First-principles data

formula & symmetry & system & theory & result \\
\hline
LiBeBO3 & P-1 & electrons & r2SCAN with spin–orbit coupling & 900 K Seebeck coefficient when doped to 1e+18 carriers per cubic centimeter -600 μV/K; 900 K Seebeck coefficient when doped to 1e+19 carriers per cubic centimeter -403 μV/K; 900 K Seebeck coefficient when doped to 1e+20 carriers per cubic centimeter -218 μV/K; 900 K Seebeck coefficient when doped to 1e+21 carriers per cubic centimeter -101 μV/K \\
orthorhombic lead zinc tin selenide (PbZn$_2$SnSe$_4$) & No. 47 & - & DFT (PBEsol) & electronic density of states near the Fermi level (within about 0.2 eV) 0.219 states/eV per atom \\